Calculated properties

formula; space group; case; theory; remark; result
calcium iron cobalt germanide CaFeCoGe₂; I4̄m2, no. 119; -; DFT (r2SCAN); -; "Ge 4p PDOS per atom integrated over occupied states 3.4; mean energy of the filled germanium 4p states measured from the Fermi level -3.25 eV"
Ni3Cu; P4/mmm; -; DFT (r2SCAN); without LO-TO splitting; highest optical phonon frequency at Γ 297 cm-1
CuAsO₃(0001) surface; R3̄, no. 148; Cu termination above 3 O; DFT (r2SCAN); -; mean tensile surface stress (τ11 + τ22)/2 -1.0 N/m
high-temperature trivanadium pentoxide(101̄) surface; C2/c, no. 15; half a plane of O termination above O and V; DFT (r2SCAN); -; local magnetic moment of the topmost V atoms 1.42 μB
intermetallic IrCuZn₆; Pmm2, no. 25; -; DFT (r2SCAN); -; "C11 243 GPa; C12 91.9 GPa; C13 89.4 GPa; C22 229 GPa; C23 91.1 GPa; C33 198 GPa"
PdAuP2; P-3m1; at 2 GPa; hybrid DFT (HSE06); -; volume 16.6 Å³/atom
Ag₂SnSeS₂; Cmc2₁, no. 36; n-type conduction; r2SCAN + SOC; The undoped crystal's own electrons and holes change the coefficient by 10 μV/K or more up to 10¹⁸ per cm³ at 600 K and up to 10¹⁹ at 900 K, and the second set's often at heavier doping and lower temperature too. Those values hang on the gap, and on giving electrons and holes the same relaxation time. r2SCAN usually makes a gap too narrow. HSE06 gives these bands a gap of 1.04 eV; "thermopower S with 1e+18 carriers/cm³ at 300 K -210 uV/K; thermopower S with 1e+19 carriers/cm³ at 300 K -75 uV/K; thermopower S with 1e+20 carriers/cm³ at 300 K -25 uV/K"
BaSr2Sb2; P-3m1; -; r2SCAN+rVV10; -; "hole effective mass in the ab plane 2.5 m₀; mh* along c 0.38 m₀"
Er2Sn2O7; Fd-3m; -; DFT (r2SCAN); -; "rms atomic displacement of erbium per Cartesian direction at 298 K 0.074 Å; rms atomic displacement of tin per Cartesian direction at 298 K 0.052 Å; rms atomic displacement of oxygen per Cartesian direction at 298 K 0.075 Å"
KIn(CO₃)₂; R3̄, no. 148; at 300 K; DFT (r2SCAN); -; CV per unit volume 2.01 MJ/(m³ K)
MgHgSe2; P-4m2; temperature: 300; Boltzmann equation in PET-MAD, on a structure that the potential relaxed and DFT didn't; -; "mean lattice thermal conductivity κL at 300 K (BTE, machine learning potential) 1.43 W/(m K); largest eigenvalue of the κl tensor at 300 K (MLIP + BTE) 1.67 W/(m K); lattice thermal conductivity along the least conductive direction at 300 K (BTE, machine-learned potential) 0.95 W/(m K); lattice thermal conductivity anisotropy ratio κ_max/κ_min at 300 K (BTE, machine-learned potential) 1.75; isotopically pure mean κL at 300 K (MLIP, BTE) 1.45 W/(m K); average phonon linewidth as a percentage of frequency at 300 K from a BTE calculation with a machine learning potential (MLP) 5.90 %"
CsSb₂F₇; C2/c, no. 15; -; DFT (r2SCAN); -; "C11 41.5 GPa; C12 13.8 GPa; C13 12.1 GPa; C22 31.3 GPa; C23 9.8 GPa; C33 24.7 GPa"
intermetallic ScFeIr; Imma, no. 74; -; DFT (r2SCAN); -; "product of resistivity and electron mean free path along the least favourable axis 15.1 ×10⁻¹⁶ Ω m²; degree of transport spin polarisation 14 %"
Cu2GeO3; Imm2; -; HSE06 + SOC; -; "intrinsic Seebeck coefficient along the a axis at 900 K -631 uV/K; thermoelectric power of the undoped crystal parallel to the b axis at 900 K -698 uV/K; intrinsic Seebeck coefficient along the c axis at 900 K -602 uV/K"
Sc₆ON₅; C2/m, no. 12; -; DFT (r2SCAN); -; "C44 160 GPa; C55 160 GPa; C66 164 GPa; C15 6.3 GPa; C25 -5.0 GPa; C35 0.7 GPa"
cesium mercury fluoride CsHgF₄; C2/c, no. 15; -; r2SCAN shifted to the HSE06 gap; -; "refractive index extrapolated to infinite wavelength 1.74; optical dielectric constant 3.03; index of refraction n for 589 nm light 1.93; Δn(λ → ∞) 0.157; birefringence at 589 nm 0.373; optical absorption edge at 1 μm⁻¹ (direct transitions only) 2.17 eV"
YCuSe2; P2/m; -; DFT (r2SCAN); -; "bulk modulus divided by modulus of rigidity 1.99; speed of sound (longitudinal) 4.22 km s⁻¹; speed of sound (transverse waves) 2.31 km s⁻¹; Debye velocity 2.58 km s⁻¹; characteristic Debye temperature Θ 270 K; κL,min 0.61 W/(m K)"
intermetallic SrMg₂RhZn; P4/mmm, no. 123; -; DFT (r2SCAN); -; "dip position in the reflection spectrum 420 nm; reflectance at the local minimum of the reflection spectrum 38 %"
cupric selenate; C222₁, no. 20; -; r2SCAN+U; -; magnetic polarization J 0.14 T
intermetallic Mg₄Pd₂Au₃; C2/m, no. 12; -; DFT (r2SCAN); -; DOS at EF with SOC 0.26 per eV per atom
BaPdSeO₆; P312, no. 149; -; DFT (r2SCAN); -; "electron density-of-states effective mass 3.2 m₀; effective density of states for electrons at T = 300 K 1.4e+20 cm⁻³; energy difference between the first and second conduction bands 0.52 eV; mh* 4.1 m₀; density-of-states mass md* for holes 5.4 m₀; effective density of states at the valence band edge at 300 K 3.2e+20 cm⁻³"
Sc₅CS₄; I4/m, no. 87; -; DFT (r2SCAN); -; C16 10.9 GPa
KTlFe2Cl8; C2/m; -; r2SCAN+U+rVV10 shifted to the HSE06 gap; -; "refractive index for 589 nm light polarised at an angle of 19° to the a-axis 1.82; refractive index n along [010] at λ = 589 nm 1.86; 589 nm refractive index for polarization 18° off the c-axis 1.90"
intermetallic NdAuIn; P6̄2m, no. 189; -; DFT (r2SCAN); -; "λe-ph 0.33; percentage of the electron-phonon coupling constant λ from the three lowest branches 33 %; superconducting Tc without 4f moments 0.00 K; anisotropic-gap critical temperature with the 4f electrons treated as non-magnetic 0.00 K; electronic specific heat coefficient γ including electron-phonon enhancement 4.1 mJ/(K² mol of formula units); spin-summed Fermi-level DOS 0.44 per eV per atom"